r2SCAN gives AgO8Se2Zn (space group C2/m) an electron mass (at 12° from the normal to the bc plane) of 2.6 m_e, an electron mass (along b) of 4.8 m_e and an electron mass (at 12° from c) of 5.8 m_e.

r2SCAN+U predicts that CuMgFeF6 (space group P42nm) has an electron mass (in the ab plane) of 9.4 m_e and an electron mass (along c) of 3.1 m_e.

r2SCAN gives the magnesium rhodium iridium oxide MgRh2IrO6 (space group R3) an electron mass (along c) of 17 m_e.

r2SCAN+rVV10 gives the thallium indium gallium bromide TlIn2GaBr4 (space group P2/m) an electron mass (along b) of 0.27 m_e, an electron mass (at 3° from [101]) of 0.31 m_e and an electron mass (at 2° from [10−1]) of 0.35 m_e.

r2SCAN predicts that LaLi2NpO2Te2 (space group P4mm) has an electron mass (in the ab plane) of 2.4 m_e and an electron mass (along c) of 0.73 m_e.

r2SCAN+U+rVV10 predicts that the cesium mercury manganese chloride Cs3HgMn2Cl9 (space group R-3m) has an electron mass (in the ab plane) of 0.71 m_e and an electron mass (along c) of 0.74 m_e.

r2SCAN+U predicts that the strontium manganese oxide Sr2MnO4 (space group I4/mmm) has an electron mass (in the ab plane) of 0.29 m_e.

r2SCAN predicts that BiCu2LaO2Te2 (space group P4mm) has an electron mass (in the ab plane) of 0.084 m_e and an electron mass (along c) of 0.49 m_e.

r2SCAN predicts that the sodium indium rhodium oxide Na3In3RhO8 (space group R-3m) has an electron mass (in the ab plane) of 3.2 m_e.

r2SCAN gives the barium silver osmium oxide Ba2AgOsO6 (space group I4/m) an electron mass (in the ab plane) of 3.8 m_e and an electron mass (along c) of 3.4 m_e.

r2SCAN+rVV10 predicts that C16H32CoN6O14 (space group P-1) has an electron mass (at 6° from [011]) of 44 m_e.

r2SCAN+rVV10 gives the copper uranium iodide CuUI6 (space group C2) an electron mass (at 3° from c) of 4.8 m_e and an electron mass (at 3° from the normal to the bc plane) of 10 m_e.